compound  space group  theory  result
KRbLaYTe2S2  No. 10  HSE06 hybrid DFT  unit cell volume 272.0 Å³; number of atoms in the cell 8; volume per atom 34.00 Å³
Ba2MgZn3Ge4  P-4m2  r2SCAN meta-GGA  unit-cell volume (10 atoms) 223.0 Å³